First-principles data

formula; symmetry; case; method; result
CuBaSeF; P4/nmm, tetragonal; Ni-on-Cu substitution (Ni_Cu), at the defect's most favorable μ limit; r2SCAN with HSE06 band edges; defect formation energy E^f for a mid-gap Fermi level 0.63 eV
AmK2Te3O12; R-3m, rhombohedral; -; r2SCAN meta-GGA; "mean Bader charge on potassium atoms 0.93 e; mean Bader charge on americium atoms 2.45 e; mean Bader charge on tellurium atoms 3.49 e; mean Bader charge on oxygen atoms -1.23 e"
Ba8PtAu4; R-3m; -; r2SCAN meta-GGA; total DOS at the Fermi energy calculated with SOC 0.58 per eV per atom
hannayite ((NH4)2Mg3(HPO4)4·8H2O); -; -; HSE06 hybrid DFT; "calculated minimum vertical gap between the valence and conduction bands 7.14 eV; calculated electronic band gap E_g with SOC included 7.13 eV"